## C6 Si1 Ti5 [P31m, No. 157]
DFT (LDA) results
unit cell volume: 135.3 Å³
number of formula units Z: 1
volume per atom: 11.28 Å³

## Mg1 Se4 Zn3 [I-42m, No. 121]
hybrid DFT (HSE06) results
volume of the unit cell: 383.2 Å³
number of formula units Z: 2

## B2 Mg1 O6 Ra2 [R-3m, No. 166]
DFT (r2SCAN) results
cell volume (hexagonal axes, Z = 3): 436.3 Å³

## Cu1 Hf1 Se3 Tl1 [Cmcm, No. 63]
DFT (r2SCAN) results
unit cell volume: 572.0 Å³
number of formula units Z: 4

## Sc2Rh2In [Immm]
DFT (r2SCAN) results
unit cell volume: 186.3 Å³
number of formula units Z: 2

## Si1 Sn1 [P-6m2, No. 187]
GFN1-xTB (tight binding) results
unit cell volume (4 atoms): 109.1 Å³

## Al1 Cu2 O4 Sc1 [P2/m, No. 10]
DFT-PBE results
volume of the conventional unit cell: 93.52 Å³
number of atoms in the cell: 8

## Ba3 Ce4 O9 [R3, No. 146]
MACE-MPA-0 (machine-learned potential) results
conventional cell volume (hexagonal axes): 912.6 Å³
number of atoms in the cell: 48

## Co1 Si1 V1 [Pnma, No. 62]
DFT (r2SCAN) results
unit cell volume: 142.9 Å³
number of atoms in the cell: 12
volume per atom: 11.91 Å³

## Mg3 N7 Ta3 [R3, No. 146]
hybrid DFT (HSE06) results
unit-cell volume (hexagonal axes, 39 atoms): 432.5 Å³
volume per atom: 11.09 Å³

## Au1 Cu1 Sn2 [P-3m1, No. 164]
DFT-PBEsol results
unit cell volume: 81.05 Å³
number of formula units Z: 1
volume per atom: 20.26 Å³

## Au3 Zr1 [P6₃/mmc, No. 194]
r²SCAN-L results
unit cell volume (Z = 2): 151.3 Å³
volume per atom: 18.91 Å³

## D022 NbPd₃
r²SCAN+rVV10 results
conventional cell volume: 120.8 Å³
number of atoms in the cell: 8

## Nb1 O9 Sr3 Ta1 Zn1 [P3m1, No. 156]
MACE-MPA-0+D3(BJ) (machine-learned potential) results
volume of the unit cell (Z = 1): 197.4 Å³

## trisodium phosphate (Na₃PO₄) [Pnma, No. 62]
DFT (r2SCAN) results
unit cell volume (Z = 4): 438.5 Å³

## F1 O5 Ru3 [Cmmm, No. 65]
DFT-PBE results
unit cell volume: 393.1 Å³
number of atoms in the cell: 36